trigonal GeSi2O6 in P3_212 was studied in DFT (r2SCAN), where its unit cell volume equals 348.8 Å³ and its number of formula units Z equals 3. Within hybrid DFT (HSE06), BaHfN2 in P4/nmm is found to have a unit cell volume of 141.8 Å³, a number of formula units Z of 2 and a volume per atom of 17.72 Å³. Within r²SCAN+rVV10, orthorhombic BC2N in Amm2 is found to have a unit cell volume of 70.48 Å³ and a number of atoms in the cell of 8. Within r²SCAN+SOC, hexagonal Zn7Sb in P-6m2 is found to have a conventional cell volume (Z = 1) of 136.1 Å³. Within DFT-PBE, rocksalt ScN is found to have a volume of the conventional unit cell (Z = 4) of 91.50 Å³. trigonal Sn2AgCo in P-3m1 was studied in PET-OMat-S (machine-learned potential), where its unit cell volume (4 atoms) equals 81.26 Å³. trigonal RhBaAsO6 in P312 was studied in MACE-MPA-0+D3(BJ) (machine-learned potential), where its conventional cell volume (9 atoms) equals 132.9 Å³. Within SG4, tetragonal AgTaZr in P4/nmm is found to have a volume of the unit cell of 112.2 Å³ and a number of atoms in the cell of 6. Within HSE06+D3, ThNBr in P4/nmm is found to have a volume of the conventional unit cell (Z = 2) of 120.9 Å³. tetragonal AuTi3 in P4/mmm was studied in DFT (r2SCAN), where its unit-cell volume (4 atoms) equals 68.14 Å³. tetragonal Ga3Rh in P4_2/mnm was studied in hybrid DFT (HSE06), where its unit cell volume equals 276.3 Å³ and its number of atoms in the cell equals 16. Within OFR2, tetragonal Ir2TaScCa in I-4m2 is found to have a unit cell volume of 206.4 Å³, a number of atoms in the cell of 10 and a volume per atom of 20.64 Å³. triclinic V4MnO12 in P1 was studied in r²SCAN+U, where its volume of the unit cell (17 atoms) equals 184.6 Å³. CdGePAs in C2 was studied in DFT (r2SCAN), where its unit cell volume equals 381.3 Å³ and its number of atoms in the cell equals 16. Within DFT (r2SCAN), monoclinic Mn2LiSe2S in Cc is found to have a volume of the unit cell of 554.9 Å³, a number of formula units Z of 4 and a volume per atom of 23.12 Å³. Within r²SCAN+D3(BJ), trigonal P2Se3 in P-3m1 is found to have a conventional cell volume of 104.8 Å³, a number of formula units Z of 1 and a volume per atom of 20.95 Å³. alpha-ThSi2 was studied in DFT-PBEsol, where its volume of the conventional unit cell equals 239.8 Å³ and its number of atoms in the cell equals 12. tetragonal VAg4O4 in I-4 was studied in DFT-PBE, where its volume of the unit cell equals 279.2 Å³ and its number of atoms in the cell equals 18. rhombohedral AlGaO3 in R3c was studied in PET-OMat-S+D3(BJ) (machine-learned potential), where its volume of the conventional unit cell (hexagonal axes) equals 276.5 Å³ and its number of atoms in the cell equals 30. hexagonal AlB2N2P in P-6m2 was studied in PBE+D3(BJ), where its cell volume equals 155.2 Å³, its number of atoms in the cell equals 12 and its volume per atom equals 12.93 Å³. MnCo3Ni in R3m was studied in DFT (r2SCAN), where its cell volume (hexagonal axes, 15 atoms) equals 171.5 Å³ and its volume per atom equals 11.44 Å³. Within DFT-PBEsol, tetragonal AgPd8 in I4/mmm is found to have a unit cell volume of 265.4 Å³, a number of formula units Z of 2 and a volume per atom of 14.74 Å³. Within r²SCAN+rVV10, hexagonal ZnHgCs2F6 in P-6m2 is found to have a unit cell volume of 352.4 Å³ and a number of formula units Z of 2. layered NbLiO2 was studied in hybrid DFT (HSE06), where its volume of the conventional unit cell equals 75.36 Å³ and its number of atoms in the cell equals 8.